First-principles data

Mg₂Sn₂As₃P (C2) by AFQMC on cohesion (against r2SCAN+rVV10) → change in cohesive energy on going from DFT to auxiliary-field QMC -0.11 eV per atom
cubic perovskite RbPbCl3 (Pm-3m) by AFQMC on cohesion (against r2SCAN) → change in cohesive energy on going from DFT to auxiliary-field QMC 0.13 eV per atom
BaSrZr2O6 (Imm2) by AFQMC on cohesion (against r2SCAN) → change in cohesive energy on going from DFT to auxiliary-field QMC 0.06 eV per atom
chalcopyrite BeGeAs₂ by AFQMC on cohesion (against r2SCAN+rVV10) → change in cohesive energy on going from DFT to auxiliary-field QMC -0.14 eV per atom
Rb₂HgSnSe₄ (I4̄2m) by AFQMC on cohesion (against r2SCAN) → change in cohesive energy on going from DFT to auxiliary-field QMC 0.07 eV per atom